DFT results

Formula & Symmetry & Functional & Remark & Result \\
\hline
manganese monotelluride (MnTe) & Fm$\bar{3}$m, cubic & GGA-PBEsol & not the ground state & volume of the unit cell (8 atoms) 174.2 Å³; volume per atom 21.77 Å³ \\
AuB$_3$ & P$\bar{6}$m2, hexagonal & r2SCAN+SOC & - & volume of the unit cell (Z = 1) 37.60 Å³ \\
B2 ZrRu & Pm$\bar{3}$m, cubic & GGA-PBEsol & - & cell volume 33.77 Å³; number of atoms in the cell 2 \\
open-framework elemental silicon (Si24) & Cmcm, orthorhombic & DFT-LDA & - & volume of the unit cell (24 atoms) 505.2 Å³; volume per atom 21.05 Å³ \\
Ta$_2$NbIr & Fm$\bar{3}$m, cubic & mBEEF & - & volume of the conventional unit cell 258.4 Å³; number of atoms in the cell 16; volume per atom 16.15 Å³ \\
BaYFe3O7 & P312 & r2SCAN meta-GGA & - & unit-cell volume (12 atoms) 174.0 Å³ \\
hexagonal gadolinium sesquioxide & P$\bar{3}$m1, trigonal & SevenNet-0+D3(BJ) (machine-learned potential) & - & unit cell volume (Z = 1) 70.52 Å³ \\
Nb$_3$Mo$_2$Co & P4/mmm, tetragonal & r2SCAN+rVV10 & - & cell volume (Z = 1) 94.55 Å³ \\
Ta2NbWCu2 & Cmmm & GGA-PBEsol & - & unit cell volume (Z = 2) 184.3 Å³; volume per atom 15.36 Å³ \\
NbMnGa & I4mm, tetragonal & GGA-PBEsol & - & conventional cell volume 84.29 Å³; number of formula units Z 2 \\
α-scandium & - & PBEsol+SOC & - & cell volume 47.28 Å³; number of atoms in the cell 2 \\
MoGa$_4$ & Immm, orthorhombic & PET-OMat-S (machine-learned potential) & - & cell volume (Z = 2) 176.0 Å³; volume per atom 17.60 Å³ \\
TiTa$_4$ & R$\bar{3}$m, rhombohedral & EAM (force field) & - & conventional cell volume (hexagonal axes) 268.8 Å³; number of formula units Z 3; volume per atom 17.92 Å³ \\
MoSSe & P-6m2 & DFT-LDA & - & cell volume V 108.4 Å³; number of atoms in the cell 6 \\
Si$_2$HfCN$_2$ & P3m1, trigonal & GGA-PBE & - & unit cell volume (Z = 2) 134.5 Å³ \\
Ti$_2$MoN$_3$ & P$\bar{3}$m1, trigonal & GGA-PBEsol & - & unit cell volume (6 atoms) 56.68 Å³ \\
Hf$_3$Ir$_3$Co$_3$Al$_2$In & Imm2, orthorhombic & HSE06 hybrid DFT & - & cell volume 371.9 Å³; number of formula units Z 2 \\
BAs & P63/mmc & GFN1-xTB (tight binding) & - & unit cell volume 68.65 Å³; number of atoms in the cell 4 \\
Mg$_4$OsN$_4$ & P$\bar{4}$3m, cubic & GGA-PBEsol & - & cell volume 111.8 Å³; number of atoms in the cell 9 \\
CCOC (Ca$_2$CuO$_2$Cl$_2$) & I4/mmm, tetragonal & GGA-PBEsol & - & unit cell volume 218.4 Å³; number of formula units Z 2; volume per atom 15.60 Å³ \\
Cd2Sn2SbP3 & C2 & r2SCAN+rVV10 & - & unit cell volume 436.2 Å³; number of formula units Z 2 \\
chalcopyrite lithium indium ditelluride & - & r2SCAN meta-GGA & - & unit-cell volume (16 atoms) 534.4 Å³ \\
Cr5W2 & I4/mmm & GGA-PBEsol & - & unit cell volume (Z = 2) 175.8 Å³; volume per atom 12.56 Å³ \\
Zr3PSe3 & P21/m & r2SCAN meta-GGA & - & cell volume V 312.2 Å³; number of formula units Z 2 \\